Calculations on MnPSe3 (manganese selenophosphate) [C2/m, no. 12] with r2SCAN+rVV10 shifted to the HSE06 gap yield a long-wavelength limit of the optical refractive index n_∞ of 2.69, a high-frequency dielectric constant of 7.23, an index of refraction n for 589 nm light of 2.95, a long-wavelength birefringence of 0.437, a Δn(589 nm) of 0.590 and a direct absorption onset at α = 1 μm⁻¹ of 2.40 eV.